Computed values

1. h-lithium manganese borate, at T = 600 K: r²SCAN+U phononic part of the thermal conductivity for heat flow along the crystallographic a axis 3.0 W/(m K), b-axis lattice thermal conductivity 3.0 W/(m K), c-axis phonon thermal conductivity k_ph 7.2 W/(m K)
2. ordered In₀.₅Ga₀.₅O (R-3m), at T = 300 K: DFT-r2SCAN (remark: metallic, and in good metals electrons carry most of the heat; the lattice part leaves out scattering by electrons, so may be too high) phononic part of the thermal conductivity for heat flow along the crystallographic a axis 21 W/(m K), b-axis lattice thermal conductivity 21 W/(m K), c-axis phonon thermal conductivity k_ph 13 W/(m K)
3. FeV2Se4 (Cm), at 300 K: DFT-r2SCAN lattice thermal conductivity 2.9 W/(m K), lattice thermal conductivity without isotope scattering 2.9 W/(m K), κ_L at 100 nm grain size 2.1 W/(m K), phonon thermal diffusivity D_ph 1.4 mm²/s, isochoric heat capacity Cv 2.03 MJ/(m³ K), heat-capacity-weighted relative anharmonic linewidth (% of phonon frequency) 1.7
4. GaRhS₃ (Pnma), at T = 600 K: DFT-r2SCAN phononic part of the thermal conductivity for heat flow along the crystallographic a axis 4.5 W/(m K), b-axis lattice thermal conductivity 20 W/(m K), c-axis phonon thermal conductivity k_ph 5.0 W/(m K)
5. MgCd4Te5 (R3m), at 300 K: r²SCAN+rVV10 phononic part of the thermal conductivity for heat flow along the crystallographic a axis 4.4 W/(m K), b-axis lattice thermal conductivity 4.4 W/(m K), c-axis phonon thermal conductivity k_ph 3.6 W/(m K)
6. Sr₆HfO₈ (Fm-3m), at T = 300 K: DFT-r2SCAN lattice thermal conductivity 4.8 W/(m K), lattice thermal conductivity without isotope scattering 4.8 W/(m K), κ_L at 100 nm grain size 3.1 W/(m K), phonon thermal diffusivity D_ph 2.3 mm²/s, isochoric heat capacity Cv 2.07 MJ/(m³ K), heat-capacity-weighted relative anharmonic linewidth (% of phonon frequency) 2.8
7. AgCuFe₂O₄ (P-6m2), at T = 600 K: r²SCAN+U lattice thermal conductivity 8.1 W/(m K), lattice thermal conductivity without isotope scattering 8.1 W/(m K), κ_L at 100 nm grain size 5.8 W/(m K), phonon thermal diffusivity D_ph 2.5 mm²/s, isochoric heat capacity Cv 3.26 MJ/(m³ K), heat-capacity-weighted relative anharmonic linewidth (% of phonon frequency) 4.6
8. Ca₅Bi₃F (I4/mcm), at T = 600 K: r²SCAN+rVV10 phononic part of the thermal conductivity for heat flow along the crystallographic a axis 0.57 W/(m K), b-axis lattice thermal conductivity 0.57 W/(m K), c-axis phonon thermal conductivity k_ph 0.62 W/(m K)
9. RbTbZnTe₃ (Cmcm), at T = 300 K: r²SCAN+rVV10 phononic part of the thermal conductivity for heat flow along the crystallographic a axis 1.9 W/(m K), b-axis lattice thermal conductivity 0.42 W/(m K), c-axis phonon thermal conductivity k_ph 1.0 W/(m K)
10. ordered CdTe₀.₅S₀.₅ (P-4m2), at T = 300 K: r²SCAN+rVV10 phononic part of the thermal conductivity for heat flow along the crystallographic a axis 4.1 W/(m K), b-axis lattice thermal conductivity 4.1 W/(m K), c-axis phonon thermal conductivity k_ph 3.3 W/(m K)
11. CsTi₂Cl₇ (P2₁/m), at T = 300 K: r²SCAN+U+rVV10 lattice thermal conductivity 0.77 W/(m K), lattice thermal conductivity without isotope scattering 0.79 W/(m K), κ_L at 100 nm grain size 0.69 W/(m K), phonon thermal diffusivity D_ph 0.53 mm²/s, isochoric heat capacity Cv 1.45 MJ/(m³ K), heat-capacity-weighted relative anharmonic linewidth (% of phonon frequency) 3.3
12. NiBSe₃ (C2/m), at T = 300 K: r²SCAN+rVV10 phononic part of the thermal conductivity for heat flow along the crystallographic a axis 52 W/(m K), b-axis lattice thermal conductivity 46 W/(m K), c-axis phonon thermal conductivity k_ph 6.7 W/(m K)
13. TaSe₃ (tantalum triselenide) (P2₁/m), at T = 300 K: r²SCAN+rVV10 (remark: metallic, and in good metals electrons carry most of the heat; the lattice part leaves out scattering by electrons, so may be too high) phononic part of the thermal conductivity for heat flow along the crystallographic a axis 1.1 W/(m K), b-axis lattice thermal conductivity 8.5 W/(m K), c-axis phonon thermal conductivity k_ph 2.0 W/(m K)
14. Zn₂NiSeO₆ (C2/c), at T = 300 K: r²SCAN+U lattice thermal conductivity 11 W/(m K), lattice thermal conductivity without isotope scattering 12 W/(m K), κ_L at 100 nm grain size 5.5 W/(m K), phonon thermal diffusivity D_ph 3.9 mm²/s, isochoric heat capacity Cv 2.93 MJ/(m³ K), heat-capacity-weighted relative anharmonic linewidth (% of phonon frequency) 1.6
15. 6H-Ba₃FeRu₂O₉, at T = 300 K: r²SCAN+U (remark: metallic, and in good metals electrons carry most of the heat; the lattice part leaves out scattering by electrons, so may be too high) phononic part of the thermal conductivity for heat flow along the crystallographic a axis 3.6 W/(m K), b-axis lattice thermal conductivity 3.6 W/(m K), c-axis phonon thermal conductivity k_ph 3.7 W/(m K)
16. BaV2O2F8 (P-1), at 300 K: r²SCAN+rVV10 phononic part of the thermal conductivity for heat flow along the crystallographic a axis 1.5 W/(m K), b-axis lattice thermal conductivity 1.8 W/(m K), c-axis phonon thermal conductivity k_ph 1.5 W/(m K)